formula; symmetry; functional; mean atomic volume [Å3/atom]
CoZnGe; Amm2; DFT (r2SCAN); 14.4